Simulation summary

We ran r²SCAN on Ti5TaRu4 (space group P4/mmm) and found that its avg. Bader charge (Ti) is 1.34 e, its avg. Bader charge (Ta) is -0.75 e and its avg. Bader charge (Ru) is -1.49 e.

We ran r²SCAN+rVV10 on PtPdBaSb2 (space group I4/mmm) and found that its avg. Bader charge (Ba) is 1.31 e, its avg. Bader charge (Pd) is -0.46 e, its avg. Bader charge (Pt) is -1.12 e and its avg. Bader charge (Sb) is 0.13 e.

We ran r²SCAN on Ga3Ni4Ti2 (space group C2/m) and found that its avg. Bader charge (Ti) is 1.40 e, its avg. Bader charge (Ni) is -0.66 e and its avg. Bader charge (Ga) is -0.06 e.

We ran r²SCAN on RhNiSi (space group Pnma) and found that its avg. Bader charge (Ni) is -0.28 e, its avg. Bader charge (Rh) is -0.45 e and its avg. Bader charge (Si) is 0.73 e.

We ran r²SCAN+rVV10 on Pt2TeSe3 (space group C2/m) and found that its avg. Bader charge (Pt) is 0.02 e, its avg. Bader charge (Te) is 0.34 e and its avg. Bader charge (Se) is -0.13 e.

We ran r²SCAN on Mg3YLa4 (space group P4/mmm) and found that its avg. Bader charge (La) is 0.50 e, its avg. Bader charge (Y) is -0.16 e and its avg. Bader charge (Mg) is -0.61 e.

When In2Ag2Ba (space group C2/c) is calculated with r²SCAN, the avg. Bader charge (Ba) is 1.28 e, the avg. Bader charge (Ag) is -0.55 e and the avg. Bader charge (In) is -0.09 e.

We ran r²SCAN+rVV10 on C2H8FN4O4P (space group Cc) and found that its avg. Bader charge (C) is 1.94 e, its avg. Bader charge (H) is 0.53 e, its avg. Bader charge (P) is 3.88 e, its avg. Bader charge (O) is -1.46 e, its avg. Bader charge (N) is -1.33 e and its avg. Bader charge (F) is -0.85 e.